Task: estimate the DD-RSH-CAM with spin-orbit coupling result for AgZn2GaO4 (space group I-42m, tetragonal).
Answer: calculated DD-RSH-CAM minimum direct gap minus fundamental gap 0.30 eV

Q: What does r2SCAN meta-GGA give for MoPd3 (space group Pmmn)?
A: The molybdenum 4d density of states at the Fermi energy per eV per molybdenum atom is 1.38 and the palladium 4d density of states at the Fermi energy per eV per palladium atom is 0.33.

Task: estimate the HSE06 hybrid DFT result for a (010)-oriented surface of Cd2HgS2Se (space group Imm2, orthorhombic) (slab thickness = 4.2 Å).
Answer: calculated Eg^dir 2.419 eV

Q: What does DFT-LDA give for neutral antisite Ni on the Nb sublattice (14-fold site) in Nb3Ni2 (space group I4/mmm, tetragonal) (25-atom supercell)?
A: The density of states within about 0.4 eV of the Fermi energy is 1.029 states/eV per atom.

Q: What does r2SCAN meta-GGA give for Sc3Ru2Ga4 (space group C2/m, monoclinic)?
A: The elastic constant C46 is 6.2 GPa.

Task: estimate the rVV10 result for NOBrF4 (space group I4cm, tetragonal) (at 3 gigapascals).
Answer: calculated Eg^dir 1.729 eV

Q: What does r2SCAN+rVV10 give for amorphous Se-Ge-Ga (35 at.% Ge and 7 at.% Ga, balance Se) (remark: a learned potential made the glass)?
A: The density d is 4.54 g/cm3.

Task: estimate the r2SCAN meta-GGA result for Cu6SnWSe8 (space group F-43m, cubic).
Answer: conduction-band Fröhlich electron–phonon coupling constant 0.116, e⁻ polaron binding energy 2.5 meV, polaronic electron mass 0.11 m₀, dimensionless Fröhlich hole–phonon coupling constant 0.325, hole polaron stabilization energy 7.1 meV and polaron-renormalised hole mass 1.1 m₀

Task: estimate the r2SCAN meta-GGA result for ordered Ba1.5Sr0.5YSbO6 (space group R3, rhombohedral).
Answer: ab-plane hole mass 2.6 m₀ and hole eff. mass (c direction) 2.6 m₀

Q: What does HSE06 + spin-orbit coupling give for negative charge carriers (e⁻) in Sr2P2Se6 (space group P21/c, monoclinic)?
A: The peak thermoelectric power factor per relaxation time at room temperature is 14 ×10¹⁰ W/(m K² s), the peak thermoelectric power factor per relaxation time at 600 K is 27 ×10¹⁰ W/(m K² s) and the peak thermoelectric power factor per relaxation time at 900 K is 32 ×10¹⁰ W/(m K² s).

Q: What does r2SCAN meta-GGA give for LiTbGe (space group P-62m, hexagonal)?
A: The bulk modulus K is 64 GPa.

Q: What does DD-RSH-CAM give for a native Si interstitial in orthorhombic Sr2Si (space group Pnma, orthorhombic)?
A: The (2+/+) charge transition level above the VBM is 0.25 eV and the (2+/+) charge transition level below the CBM is 0.51 eV.